We ran DFT-HSE06 on Ra3CoNb2O9 (P-3m1) and found that its calculated band-gap energy is 3.6 eV. When monoclinic Bi₂InO₄F (C2/m, no. 12) (biaxial ε∥ = +1.6%, (001) plane) is calculated with DFT (LDA), the calculated Eg^dir is 2.213 eV. We ran DFT-r2SCAN on a (011̄5)-oriented surface of rhombohedral La₄RuGaTe₂ (R3̄m, no. 166) and found that its surface energy σ is 0.5 J/m2. We ran r2SCAN+U+rVV10 on orthorhombic FeCrO₂Br₂ (Pmm2, no. 25) and found that its formation enthalpy is -1.5 eV atom⁻¹. When tetragonal HfZr₂Pt₄Sb₄ (I4̄2m, no. 121) (evaluated at temperature T = 600 K) is calculated with DFT-r2SCAN, the intragrain lattice thermal conductivity along a for a grain size of 100 nm is 2.6 W m-1 K-1, the b-axis κph within one 100 nm crystallite is 2.6 W m-1 K-1 and the grain-interior phonon thermal conductivity parallel to c at 100 nm grain size is 2.4 W m-1 K-1. When orthorhombic Ni₅PtAl₂ (Pbam, no. 55) is calculated with DFT-r2SCAN, the site-projected magnetic moment of Pt is 0.09 μ_B. When H vacancy in C20H4F10O6 (P21/c) (site 4e at 0.15 0.67 0.42) is calculated with DD-RSH-CAM, the (+1/0) charge transition level above the VBM is 1.74 eV, the (+1/0) charge transition level below the CBM is 5.22 eV, the (0/−1) charge transition level above the VBM is 5.42 eV and the (0/−1) charge transition level below the CBM is 1.54 eV. When rhombohedral Ba₇Ti₂Ta₄O₂₁ (R3̄m, no. 166) (evaluated at temperature T = 600 K) is calculated with DFT-r2SCAN, the phonon frequency below which 50% of the heat is carried is 54 cm^-1 and the phonon frequency below which 90% of the heat is carried is 319 cm^-1. We ran GW (G0W0 from r2SCAN) on tetragonal CaZr(AsO₄)₂ (I4̄m2, no. 119) and found that its calculated direct band gap is 6.67 eV, its quasi-particle pole strength at the valence band top is 0.77, its Z_CBM is 0.82, its calculated SOC-corrected band gap is 6.67 eV and its calculated spin-orbit-corrected direct band-gap energy is 6.67 eV. When trigonal In₃AlAs₂Bi₂ (P3m1, no. 156) (constrained to the In₃AlAs₂Sb₂ lattice) is calculated with optB88-vdW, the density of states N(E) averaged over approximately EF ± 0.2 eV is 0.133 states/eV per atom. When the F_{Se} defect in orthorhombic SiSe₂ is calculated with DFT-HSE06, the E_ZPL (electron capture, initial charge +1) is 1.41 eV. We ran DFT-r2SCAN on monoclinic Sc₂Zr₂O₇ (C2/m, no. 12) and found that its calculated band-gap energy is 4.9 eV. We ran DFT-r2SCAN on tetragonal ordered Cs₀.₅Na₀.₅N₂ (I4₁/amd, no. 141) and found that its wavelength of the reflectance dip is 460 nm and its reflectivity at the dip wavelength is 1 %. We ran DFT-r2SCAN on rhombohedral Co₄Cu (R3̄m, no. 166) and found that its K0 is 201 GPa. We ran r2SCAN+rVV10 on amorphous Ga₂₆Sb₂₀Te₅₄ (remark: a learned potential made the glass) and found that its harmonic heat capacity at 500 K is 0.221 J g⁻¹ K⁻¹ and its harmonic heat capacity at 600 K is 0.222 J g⁻¹ K⁻¹. We ran r2SCAN with HSE06 band edges on Mg on Cu's site in Cu2InGaO4 (P-3m1) (in the growth that favours it most) and found that its defect formation energy at mid-gap is 2.21 eV. We ran r2SCAN+rVV10 on amorphous Ge₃₉S₆₁ (remark: a learned potential made the glass; this method failed its lab check; its conductivities tend to be low) and found that its diffuson thermal conductivity (Allen-Feldman) at 300 K is 0.240 W m-1 K-1 and its heat diffusivity at 300 K is 0.168 mm²/s. We ran DFT-r2SCAN on tetragonal Y₂NiAuC (P4/mmm, no. 123) and found that its spectral reflectance R(λ) at 450 nm is 50 %, its spectral reflectance R(λ) at 550 nm is 44 %, its spectral reflectance R(λ) at 633 nm is 50 % and its spectral reflectance R(λ) at 650 nm is 51 %. When Nb₂SnC MAX phase (P6₃/mmc, no. 194) is calculated with DFT-r2SCAN, the DOS at the Fermi level (SOC included) is 0.41 per eV per atom. We ran r2SCAN+rVV10 on orthorhombic Ba₅Ga₄Te₄S₇ (Imm2, no. 44) and found that its convex hull distance ΔE_hull is 0.0 meV/atom, its E_coh is 4.34 eV atom⁻¹, its theoretical density is 4.79 g cm⁻³ and its SOC-corrected formation energy is -1.596 eV atom⁻¹. When orthorhombic CaMg₂CrN₄ (Pmn2₁, no. 31) is calculated with DFT-r2SCAN, the elastic tensor component C44 is 46.1 GPa, the elastic tensor component C55 is 72.6 GPa and the elastic tensor component C66 is 65.4 GPa. We ran DFT-r2SCAN on monoclinic Pb₂UTeO₈ (P2₁/c, no. 14) and found that its vibrational free energy at 50 K is 57 meV/atom, its vibrational free energy at 100 K is 54 meV/atom, its vibrational free energy at 200 K is 41 meV/atom, its vibrational free energy at 298 K is 19 meV/atom, its vibrational free energy at 600 K is -86 meV/atom and its vibrational free energy at 1000 K is -281 meV/atom. When cubic VCr₂Mn (F4̄3m, no. 216) is calculated with DFT-r2SCAN, the lightness (L*) is 80, the a* is -2, the b* value is 2 and the C* (CIELAB color) is 3. We ran MACE-MPA-0 (machine-learned potential) on trigonal IrRu₃Cu₂ (P3̄m1, no. 164) and found that its formation enthalpy is 0.1 eV atom⁻¹.